r²SCAN predicts that Mn6B2H (I4/mcm, no. 140) has a volume of the unit cell (Z = 4) of 370.8 Å³.
GFN1-xTB (tight binding) predicts that h-BN (P63/mmc) has a volume of the conventional unit cell of 37.26 Å³ and a number of formula units Z of 2.
GGA-PBEsol predicts that SiC (P-6m2, no. 187) has a volume of the conventional unit cell of 43.67 Å³, a number of formula units Z of 2 and a volume per atom of 10.92 Å³.
r²SCAN gives NaMnF4 (P21/c, no. 14) a volume of the unit cell (Z = 2) of 153.5 Å³ and a volume per atom of 12.79 Å³.
r²SCAN gives MgHfNi2 (Fm-3m, no. 225) a unit cell volume (Z = 4) of 234.2 Å³.
AM05 predicts that InSnSb2 (R-3m, no. 166) has a unit cell volume (hexagonal axes) of 338.1 Å³, a number of formula units Z of 3 and a volume per atom of 28.17 Å³.
r²SCAN gives La2Ni4P3 (I-4m2, no. 119) a conventional cell volume (18 atoms) of 293.9 Å³.
DFT-LDA predicts that stannite Ag2CdGeSe4 has a cell volume (16 atoms) of 399.8 Å³.
PET-OMAD-S (machine-learned potential) gives Au2CuSn (P4mm, no. 99) a unit-cell volume (Z = 1) of 68.83 Å³.
r²SCAN gives KMgCuS2 (P2/c, no. 13) a volume of the unit cell (Z = 2) of 236.1 Å³.
HSE gives BaEu4Y4 (I4/mmm, no. 139) a conventional cell volume (18 atoms) of 753.3 Å³.
non-SCC DFTB (tight binding) predicts that CSi2 (C2/m, no. 12) has a unit cell volume (12 atoms) of 183.9 Å³ and a volume per atom of 15.32 Å³.
r²SCAN gives Sc3AsS2 (P-3m1, no. 164) a cell volume V (6 atoms) of 111.7 Å³ and a volume per atom of 18.62 Å³.
optB86b-vdW predicts that Pd3P2S8 (P-3m1, no. 164) has a cell volume (13 atoms) of 297.2 Å³.
r²SCAN gives Ti2PtAgAl2 (P-6m2, no. 187) a unit-cell volume (Z = 1) of 94.59 Å³ and a volume per atom of 15.77 Å³.
GGA-PBEsol predicts that Cd2HgF6 (P-3m1, no. 164) has a volume of the unit cell (Z = 1) of 121.1 Å³ and a volume per atom of 13.45 Å³.